Computed values

In2Mg3Pd (Cmmm) | r2SCAN | unscreened Drude ħω_p 6.61 eV | minimum unscreened plasma energy over polarizations 6.25 eV | lowest plasmon energy 11.67 eV | −ε1/ε2 at 633 nm 1.5 | solar absorptance at zero transmittance 17 % | fraction of daylight transmitted by a 10-nm-thick film 23 %
HgSb2Sr2 (Cmc21) | r2SCAN+rVV10 | E_hull 7 meV atom⁻¹ | cohesive energy Ec 3.01 eV atom⁻¹ | density ρ 6.22 g/cm^3 | formation enthalpy with spin-orbit coupling -0.979 eV atom⁻¹
Ni3O6Rh2 (C2/m) | r2SCAN+U | density ρ 7.05 g/cm^3 | E_hull (compound itself excluded from the hull) 121 meV atom⁻¹
BaH3NaPd (P63/mmc) | r2SCAN | computed smallest valence-to-conduction band separation at the same k-point 2.21 eV
CrRh2 (I4/mmm) | r2SCAN | elastic-constant Debye temperature TD 507.1 K
F7HfPu (P21) | r2SCAN | modulus of the Pu atomic spin moment with SO coupling 4.23 μ_B | total spin magnetization with SOC 4.86 μB per formula unit
single-layer InSe supported on Re(0001) | r2SCAN+rVV10 (remark: the sheet didn't stay whole) | unrelaxed W_sep 2.050 J/m^2 | equilibrium interlayer distance deq 2.317 angstrom | contact work function 5.029 eV
AgBS2 (P21) | r2SCAN | elastic constant C11 40.9 GPa | elastic constant C12 26.9 GPa | elastic constant C13 29.6 GPa | elastic constant C22 34.1 GPa | elastic constant C23 28.5 GPa | elastic constant C33 111 GPa
Ti2FeCo (Fm-3m) | r2SCAN with spin–orbit coupling | orbital moment per Ti atom (M ∥ a) -0.012 μ_B | orbital moment per Fe atom (M ∥ a) 0.018 μ_B | orbital moment per Co atom (M ∥ a) 0.042 μ_B
Pd3V, (111)-oriented slab, around 11 angstroms thick, outermost palladium swapped out for nickel | PBEsol | electronic DOS in a window of about ±0.2 eV centered on the Fermi energy 1.051 states/eV per atom | spin polarization near EF 62.90 % | maximum atom-resolved spin moment 1.637 μ_B
InN2Sc (Amm2) | PET-OMAD-S (machine-learned potential) | isotropic shear modulus μ (Hill approximation) 112.3 GPa | Hill Young's modulus EH 279.0 GPa | isotropic Poisson ratio (VRH) 0.242 | polycrystalline longitudinal elastic wave velocity vl 7.097 km/s | transverse acoustic velocity vT in polycrystalline form 4.139 km/s | elastic-constant Debye temperature TD 598.8 K
Fe2Ir3Zn (101) surface (P4/mmm), 10.4 Å thick film | PBEsol | average nearest-neighbor distance 2.512 angstrom | film thickness t from the outermost nuclear positions 9.167 angstrom | minimum distance between any two atoms 2.384 angstrom
Si5Sr3 (P-62m) | r2SCAN | electric field gradient (EFG) Vzz at strontium nuclei 3.08 ×10²¹ V/m² | Sr-site field-gradient asymmetry parameter 0.24 | Sr quadrupolar coupling constant CQ (absolute value) 22.7 MHz | frequency of the uppermost Sr NQR line 3.76 MHz
BaCaF4 (Cmc21) | r2SCAN | formation energy -4.14 eV atom⁻¹
CoCuLa2Zn (P21/m) | r2SCAN | interband ε2 at 0.5 eV 102 | interband ε2 at 0.75 eV 58 | interband ε2 at 1 eV 43 | interband ε2 at 1.25 eV 35 | interband ε2 at 1.5 eV 29 | interband ε2 at 2 eV 23
FeIrMgRh (F-43m) | r2SCAN | R at λ = 450 nm 60 % | R at λ = 550 nm 60 % | R at λ = 633 nm 61 % | R at λ = 650 nm 61 %
Pd7In5 (P2/m) | r2SCAN | net spin moment 0.00 μ_B/atom
CaYCuSeS2 (Cmcm), holes | HSE06 with spin–orbit coupling | maximum PF/τ at room temperature 11 ×10¹⁰ W/(m K² s) | maximum PF/τ at 600 K 27 ×10¹⁰ W/(m K² s) | maximum PF/τ at 900 K 40 ×10¹⁰ W/(m K² s)
CoFePd6 (P4/mmm) | r2SCAN | volume 14.3 Å³/atom
Ca2NiIn3 (Pmm2) | r2SCAN | density of electronic states at εF 0.51 per eV per atom
CrMoO6Si (P42nm), T = 300 K | r2SCAN+U | upper cut-off frequency enclosing 50% of the integrated spectral thermal conductivity κ(ω) for 100 nm grains 147 cm^-1 | upper cut-off frequency enclosing 90% of the integrated spectral thermal conductivity κ(ω) for 100 nm grains 311 cm^-1
NbTa2Ti4 (P-1) | r2SCAN | mean Bader basin volume V_Bader of Ti 14.3 Å3 | mean Bader basin volume V_Bader of Ta 22.7 Å3 | mean Bader basin volume V_Bader of Nb 20.7 Å3
O3W (P21/c) | r2SCAN | high-frequency relative permittivity 5.22 | ε_ionic 68.3 | refractive index n 2.28 | birefringence magnitude 0.276 | sub-bandgap reflectance 0.153 | electronic dipole polarizability 7.64 Å³ per formula unit [observed: O3W (phase not stated): electronic permittivity = 5 (298 K, evaporated film), refractive index = 2.2 (film, at 500 nm, effective index, CVD at 400 C on Si(111), as-deposited, ellipsometry)]
AgHfO5V (C2/c), hole carriers | r2SCAN with spin–orbit coupling (remark: The holes are so heavy that they may hop rather than move in bands, which the calculation assumes) | thermoelectric power at room temperature and a carrier density of 1e+18 cm⁻³ 765 uV/K | thermoelectric power at room temperature and a carrier density of 1e+19 cm⁻³ 567 uV/K | thermoelectric power at room temperature and a carrier density of 1e+20 cm⁻³ 368 uV/K | thermoelectric power at room temperature and a carrier density of 1e+21 cm⁻³ 168 uV/K
La2Zn7Ag (Amm2) | PET-OMat-S (machine-learned potential) (remark: doubtful: the cell and its end members may not have kept one structure) | energy relative to the composition-weighted average of LaZn4 and LaAg4 in their Cmcm forms 11.98 meV atom⁻¹
IrO6PRb (P312) | MACE-MPA-0 (machine-learned potential) (remark: without LO-TO splitting) | highest-frequency Γ mode without LO–TO splitting 694 cm^-1
CuTaO3 (C2/m) | HSE06 | κL along a at room temperature (HSE06, BTE) 4.64 W m⁻¹ K⁻¹ | κph,b (300 K, HSE06 BTE) 3.57 W m⁻¹ K⁻¹ | c-axis κl at room temperature obtained by solving the BTE at the HSE06 level 4.78 W m⁻¹ K⁻¹ | phonon mean free path at 50% cumulative lattice thermal conductivity at room temperature (BTE, HSE06) 68.1 nm | isotopically pure mean κL at room temperature (HSE06, BTE) 4.40 W m⁻¹ K⁻¹ | 4ph share of the total scattering rate of heat-carrying phonons at room temperature (HSE06 phonon BTE) 10.0 %
Cl5FK6 (C2/m) | r2SCAN+rVV10 | avg. Bader charge (K) 0.85 e | avg. Bader charge (Cl) -0.84 e | avg. Bader charge (F) -0.89 e
CMgN2 (P63/mmc), Li_i, at the defect's most favorable μ limit | r2SCAN with HSE06 band edges (remark: further charges may be stable) | formation energy for EF in the middle of the band gap 1.21 eV
MgO3Si (P21/c), (100) in-plane biaxial strain of +3%, no out-of-plane cell relaxation | EV93 | electron effective mass 0.45 m_e
AsBi4GaIn4 (R3m) | PBEsol | K0 39 GPa
Cl3Cr (C2/m) | HSE06 | formation energy -1.45 eV atom⁻¹ [observed: formation enthalpy = -570.3 kJ/mol (monoclinic, 298 K)]